Computed values

## LaYCu4 (space group F-43m)
DFT-r2SCAN results
volume: 17.6 Å³/atom

## NaSr2IO6 (space group P21/c)
DFT-r2SCAN results
distance to the next valence band: 0.00 eV

## Ca2O8SnTi2 (space group C2/m, No. 12)
DFT-r2SCAN results
bulk modulus: 132 GPa

## A-La2O3
SCAN results
isotropic shear modulus: 42.9 GPa
isotropic Young's modulus: 115 GPa
isotropic Poisson's ratio: 0.344
elastic constant C11: 214 GPa
elastic constant C12: 126 GPa
elastic constant C13: 86.5 GPa

## ordered Mg0.5Zn0.5WN2 (space group P-3m1, No. 164)
DFT-r2SCAN results
nearest neighbours (W–N): 2.12 Å
nearest neighbours (Mg–N): 2.19 Å
nearest neighbours (Zn–N): 2.20 Å

## Br4CrHg2Rb2 (space group I4/mmm, No. 139)
r2SCAN+rVV10 results
energy above hull: 36 meV/atom
cohesive energy: 2.62 eV/atom
density: 5.63 g/cm³
formation energy with spin-orbit coupling: -1.185 eV/atom

## PtTeY4 (space group Pnma, No. 62)
DFT-r2SCAN results
bulk modulus: 63 GPa

## Ca13Zr2Ir2 (space group I4/mmm), wavelength: 633, thickness: 10
DFT-r2SCAN results
mean absorption of a small sphere in water from 400 to 700 nm: 48.7 μm² per μm³
mean absorption of a small sphere in water from 700 to 1350 nm: 8.0 μm² per μm³
mean ε2 of the transitions between bands from 800 to 2500 nm: 31.0

## K2Mn3Br8 (space group C2/m)
r2SCAN+U+rVV10 results
mean Bader charge (K): 0.85 e
mean Bader charge (Mn): 1.36 e
mean Bader charge (Br): -0.72 e

## CuNbS3 (space group Pnma), Ti on Nb's site, in the growth that favours it most
r2SCAN with HSE06 band edges results
formation energy with Fermi level at valence band top (charge +1): 0.84 eV
formation energy with Fermi level at valence band top (charge 0): 0.75 eV
formation energy with Fermi level at valence band top (charge -1): 0.79 eV

## BiMoSbSe5 (space group P1, No. 1)
r2SCAN+rVV10 results
volume: 27.2 Å³/atom

## O8UV2 (space group Pnma, No. 62)
DFT-r2SCAN results
mean Bader basin volume (U): 14.5 Å³
mean Bader basin volume (V): 7.8 Å³
mean Bader basin volume (O): 17.7 Å³

## HfPt6Rh (space group P4/mmm, No. 123)
DFT-r2SCAN results
site moments (Rh): 0.95 μB

## O11Sn4Sr4 (space group Pm, No. 6), CB electrons
HSE06+SOC results
Seebeck coefficient at 600 K (doping 1e+18 per cm³): -449 μV/K
Seebeck coefficient at 600 K (doping 1e+19 per cm³): -260 μV/K
Seebeck coefficient at 600 K (doping 1e+20 per cm³): -98 μV/K

## BiCsHIn (space group P3m1, No. 156)
r2SCAN+rVV10 results
hole mass (in the ab plane): 0.28 m_e
hole mass (along c): 7.4 m_e

## MgCPH6Cl3 (space group P1, No. 1)
r2SCAN+rVV10 results
nearest neighbours (C–H): 1.09 Å
nearest neighbours (P–H): 1.39 Å
nearest neighbours (H–Cl): 2.35 Å
nearest neighbours (Mg–Cl): 2.48 Å

## Ca3Rh2Sn7 (space group Cmmm, No. 65)
DFT-r2SCAN results
interband ε2 (3 eV): 14
interband ε2 (5 eV): 6.2

## Al7Ca3Ni2 (space group R-3m, No. 166)
DFT-r2SCAN results
mean Bader charge (Ca): 1.30 e
mean Bader charge (Ni): -2.65 e
mean Bader charge (Al): 0.20 e

## Ge8H24N6NiO4 (space group P-1)
rVV10 results
remark: without LO-TO splitting
highest zone-center phonon frequency: 3404 cm-1

## Au5Ca2Zn12 (space group R-3m, No. 166)
DFT-r2SCAN results
interband ε2 (3 eV): 8.0
interband ε2 (5 eV): 5.1

## LuSc2Se6 (space group P-3m1)
r2SCAN+rVV10 results
formation energy: -1.48 eV/atom

## GeInSr2 (space group P21/m, No. 11)
DFT-r2SCAN results
elastic constant (C11): 64.6 GPa
elastic constant (C12): 18.2 GPa
elastic constant (C13): 19.0 GPa
elastic constant (C22): 78.7 GPa
elastic constant (C23): 20.7 GPa
elastic constant (C33): 62.4 GPa

## Sc6Cu5Au (space group Cmmm)
DFT-r2SCAN results
nearest neighbours (Sc–Cu): 2.76 Å
nearest neighbours (Sc–Au): 2.85 Å

## Pd2PtSr2 (space group Immm, No. 71)
DFT-r2SCAN results
interband ε2 (3 eV): 11
interband ε2 (5 eV): 5.0